DFT results

Compound & Space group & Functional & Result \\
\hline
alpha-BaZn$_{2}$As$_{2}$ & Pnma & rVV10 & volume of the conventional unit cell 484.0 Å³; number of formula units Z 4 \\
CdZn$_{3}$Se$_{4}$ & P3m1 & r2SCAN & cell volume V 193.4 Å³; number of atoms in the cell 8; volume per atom 24.18 Å³ \\